Simulation summary

We ran r2SCAN on TbAuSn (space group #186) (remark: 4f levels left out) and found that its E above hull is 52 meV atom⁻¹, its total density of states (TDOS) at E_F is 0.12 per eV per atom, its γ_bare is 0.84 mJ/(mol K²), its theoretical density is 11.15 g cm⁻³ and its heat of formation with spin-orbit effects included is -0.928 eV/atom.

When BaPtAsO6 (space group #149) is calculated with r2SCAN, the E above hull is 75 meV atom⁻¹, the E_coh is 4.60 eV/atom, the total density of states (TDOS) at E_F is 0.14 per eV per atom, the γ_bare is 2.97 mJ/(mol K²), the theoretical density is 6.40 g cm⁻³ and the heat of formation with spin-orbit effects included is -1.542 eV/atom.

We ran r2SCAN on Pd13Al5 (space group #12) and found that its E above hull is 0.0 meV atom⁻¹, its E_coh is 4.67 eV/atom, its total density of states (TDOS) at E_F is 0.24 per eV per atom, its γ_bare is 10.3 mJ/(mol K²) and its theoretical density is 9.69 g cm⁻³.

When TaNbSi2C4 (space group P3m1) is calculated with PBEsol+DMFT, the Sommerfeld constant is 7.320 mJ/(mol K²).